First-principles data

1. Er2SbSe (space group R-3m): PET-OMat-S (machine-learned potential) volume of the conventional unit cell (hexagonal axes, Z = 3) 314.0 Å³, volume per atom 26.17 Å³
2. CdCl10Cs6Zn (space group No. 121): PET-OMat-S (machine-learned potential) unit cell volume 1355 Å³, number of formula units Z 2